First-principles data

Na3Cd2IrO6 (C2/m)
functional: DFT (PBE)
magnetic moment: 0.00 μB per formula unit

Sn$_{8}$Te$_{7}$Se (R3m, #160)
functional: r2SCAN+rVV10
magnetic moment: 0.00 μB per formula unit

LiEuBO$_{3}$ (C2/m, #12)
functional: DFT (r2SCAN)
magnetic moment: 7.00 μB per formula unit

barium chromium titanium oxide (Ba$_{2}$Cr$_{2}$Ti$_{4}$O$_{13}$) (C2/m, #12)
functional: r2SCAN+U
magnetic moment: 0.00 μB per formula unit

gadolinium aluminum oxide (GdAlO$_{3}$) (R-3c, #167)
functional: LDA+U
remark: other calculations of this phase find no net moment
magnetic moment: 7.0 μB per formula unit

Mn-Co-Pt-Ni compound MnCoPt$_{3}$Ni$_{3}$ (P-4m2, #115)
functional: WC
magnetic moment: 0.36 μB per formula unit

BeSiTe$_{3}$ (Pcca, #54)
functional: r2SCAN+rVV10
magnetic moment: 0.00 μB per formula unit

spinel MnCr2S4 (Fd-3m)
functional: DFT (r2SCAN)
magnetic moment: 6.00 μB per formula unit

iridium platinum phosphide (Ir$_{3}$PtP$_{2}$) (I4$_{1}$md, #109)
functional: DFT (r2SCAN)
magnetic moment: 0.00 μB per formula unit

KPbTaTcO6 (F-43m)
functional: DFT (r2SCAN)
magnetic moment: 0.00 μB per formula unit

osmium zinc silicide (Os$_{5}$ZnSi$_{4}$) (P4/mmm, #123)
functional: DFT (r2SCAN)
magnetic moment: 0.00 μB per formula unit

calcium ruthenium boride (CaRuB) (P4/nmm, #129)
functional: vdW-DF3-opt2
magnetic moment: 0.00 μB per formula unit

holmium telluride (HoTe$_{3}$) (Cmcm, #63)
functional: r2SCAN+rVV10
remark: 4f moments left out
magnetic moment: 0.00 μB per formula unit

Ba$_{16}$PO$_{15}$ (Im-3m, #229)
functional: r2SCAN0
magnetic moment: 0.00 μB per formula unit

Zr-Ti-Mn compound ZrTiMn$_{4}$ (C2/m, #12)
functional: DFT (r2SCAN)
magnetic moment: 0.00 μB per formula unit

scandium hafnium fluoride (ScHfF$_{7}$) (Cmmm, #65)
functional: DFT (r2SCAN)
magnetic moment: 0.00 μB per formula unit